DFT results

* Ca1 Mg6 Y3 [P21/m]: r²SCAN bare plasma frequency ωpl 2.30 eV, rms Fermi velocity ⟨v_F²⟩^(1/2) 2.93 ×10⁵ m/s, ρ0λ product 29.9 ×10⁻¹⁶ Ω m², lowest Drude plasma frequency 1.99 eV, largest principal plasma frequency 2.64 eV, figure of merit ρλ along the optimal transport axis 24.0 ×10⁻¹⁶ Ω m²
* Sc3Ni2Ag3 [P-62m]: r²SCAN bare plasma frequency ωpl 3.84 eV, rms Fermi velocity ⟨v_F²⟩^(1/2) 3.40 ×10⁵ m/s, ρ0λ product 12.9 ×10⁻¹⁶ Ω m², lowest Drude plasma frequency 3.68 eV, largest principal plasma frequency 4.13 eV, figure of merit ρλ along the optimal transport axis 12.2 ×10⁻¹⁶ Ω m²